At the r2SCAN level, AgYBaS₃ (Cmcm, orthorhombic) (for T = 300 K) shows a cubic anharmonic force as a percentage of the harmonic force at classical thermal displacements of 21, a four-phonon share of heat-carrying phonon scattering in per cent of 13 and a Wigner coherence term as a percentage of total κ_L of 6. According to r2SCAN+U, TaTiO₄ (I4₁md, tetragonal) (for T = 600 K) has a cubic anharmonic force as a percentage of the harmonic force at classical thermal displacements of 21, a four-phonon share of heat-carrying phonon scattering in per cent of 13 and a Wigner coherence term as a percentage of total κ_L of 16. According to r2SCAN, Bi₂Ca₂O₂S₃ (C2/m, monoclinic) (for T = 300 K) has a cubic anharmonic force as a percentage of the harmonic force at classical thermal displacements of 19, a four-phonon share of heat-carrying phonon scattering in per cent of 11 and a Wigner coherence term as a percentage of total κ_L of 13. According to r2SCAN, V₉S₈ (P1, triclinic) (for T = 300 K) has a cubic anharmonic force as a percentage of the harmonic force at classical thermal displacements of 17, a four-phonon share of heat-carrying phonon scattering in per cent of 2 and a Wigner coherence term as a percentage of total κ_L of 2. At the r2SCAN level, SnSi₂As₄ (P4̄2m, tetragonal) (for T = 600 K) shows a cubic anharmonic force as a percentage of the harmonic force at classical thermal displacements of 22, a four-phonon share of heat-carrying phonon scattering in per cent of 13 and a Wigner coherence term as a percentage of total κ_L of 2. At the r2SCAN+U level, Mn₂LiKSi₄O₁₂ (C2/m, monoclinic) (for T = 300 K) shows a cubic anharmonic force as a percentage of the harmonic force at classical thermal displacements of 14, a four-phonon share of heat-carrying phonon scattering in per cent of 23 and a Wigner coherence term as a percentage of total κ_L of 14. At the r2SCAN+rVV10 level, BaMgBiF (P4/nmm) (at 300 K) shows a cubic anharmonic force as a percentage of the harmonic force at classical thermal displacements of 21, a four-phonon share of heat-carrying phonon scattering in per cent of 8 and a Wigner coherence term as a percentage of total κ_L of 3. According to r2SCAN+U, Mn₃CoO₈ (P6₃mc, hexagonal) (for T = 600 K) has a cubic anharmonic force as a percentage of the harmonic force at classical thermal displacements of 17, a four-phonon share of heat-carrying phonon scattering in per cent of 4 and a Wigner coherence term as a percentage of total κ_L of 4. At the r2SCAN level, Co₇Nb₂ (Fmmm, orthorhombic) (for T = 600 K) shows a cubic anharmonic force as a percentage of the harmonic force at classical thermal displacements of 19, a four-phonon share of heat-carrying phonon scattering in per cent of 15 and a Wigner coherence term as a percentage of total κ_L of 7. According to r2SCAN+U, PbFeO₄B (Pnma, orthorhombic) (for T = 600 K) has a cubic anharmonic force as a percentage of the harmonic force at classical thermal displacements of 20, a four-phonon share of heat-carrying phonon scattering in per cent of 15 and a Wigner coherence term as a percentage of total κ_L of 28. According to r2SCAN+rVV10, TaFe₂Te₃ (P2₁/m, monoclinic) (for T = 300 K) has a cubic anharmonic force as a percentage of the harmonic force at classical thermal displacements of 19, a four-phonon share of heat-carrying phonon scattering in per cent of 5 and a Wigner coherence term as a percentage of total κ_L of 3. According to r2SCAN, CoNa₂S₂ (Ibam, orthorhombic) (for T = 300 K) has a cubic anharmonic force as a percentage of the harmonic force at classical thermal displacements of 26, a four-phonon share of heat-carrying phonon scattering in per cent of 16 and a Wigner coherence term as a percentage of total κ_L of 13.